Computed values

We ran r2SCAN meta-GGA on tetragonal Ti6ZnGa (P4/mmm) and found that its magnetic moment per atom is 0.0 μ_B/atom.
We ran r2SCAN meta-GGA on hexagonal Ta5Si3N (P63/mcm) and found that its magnetic moment per atom is 0.0 μ_B/atom.
When orthorhombic PuTa3O10 (Fddd) is calculated with r2SCAN meta-GGA, the magnetic moment per atom is 0.2 μ_B/atom.
We ran r2SCAN+U on monoclinic Ca3LaTi4O12 (Pm) and found that its magnetic moment per atom is 0.1 μ_B/atom.
We ran r2SCAN meta-GGA on Ag2HgGeSe4 (I-42m) and found that its magnetic moment per atom is 0.0 μ_B/atom.
When rhombohedral Cs6PdI4 (R-3c) is calculated with r2SCAN+rVV10, the magnetic moment per atom is 0.0 μ_B/atom.
When orthorhombic Cs2TiF5 (Pmmm) is calculated with r2SCAN+U, the magnetic moment per atom is 0.0 μ_B/atom.
When triclinic SrPb2CrF8 (P-1) is calculated with r2SCAN+U, the magnetic moment per atom is 0.3 μ_B/atom.
We ran r2SCAN+rVV10 on C20H14Co (P-1) and found that its magnetic moment per atom is 0.0 μ_B/atom.
When cubic Y12Ni6Zn (Im-3) is calculated with r2SCAN meta-GGA, the magnetic moment per atom is 0.1 μ_B/atom.
When trigonal Li2AmN2 (P-3m1) is calculated with r2SCAN meta-GGA, the magnetic moment per atom is 1.0 μ_B/atom.
We ran mBEEF on cubic TaFeAuAl (F-43m) (remark: not the ground state) and found that its magnetic moment per atom is 0.4 μ_B/atom.
We ran r2SCAN+U on triclinic BaFe2(P2O7)2 (P-1) and found that its magnetic moment per atom is 0.0 μ_B/atom.
When monoclinic CaMg2F6 (C2/m) is calculated with r2SCAN meta-GGA, the magnetic moment per atom is 0.0 μ_B/atom.
We ran r2SCAN meta-GGA on monoclinic CrNi3Ir (P21/m) and found that its magnetic moment per atom is 0.0 μ_B/atom.
We ran LDA (VWN) on hexagonal CoPd5 (P-62m) (+2.25% equibiaxial strain in (10-10)) and found that its magnetic moment per atom is 0.6 μ_B/atom.